Ga2GeI8 (No. 12) | an optimally tuned hybrid (PBE-based) | short-range HFX fraction αSR (tuned): 45.6 % | spread of the Wannier function used for tuning: 2.35 Å²
chalcopyrite AgInSe2 | an optimally tuned hybrid (PBE-based) | short-range HFX fraction αSR (tuned): 30.9 % | spread of the Wannier function used for tuning: 2.55 Å²
Ag2O4SiZn (No. 7) | an optimally tuned hybrid (PBE-based) | short-range HFX fraction αSR (tuned): 42.4 % | spread of the Wannier function used for tuning: 0.72 Å²
half-Heusler LiMgSb | an optimally tuned hybrid (PBE-based) | short-range HFX fraction αSR (tuned): 31.8 % | spread of the Wannier function used for tuning: 3.79 Å²